crystal, symmetry, method, unit cell volume (20 atoms) [Å³]
Fe4Zn, Fmmm, r2SCAN, 241.6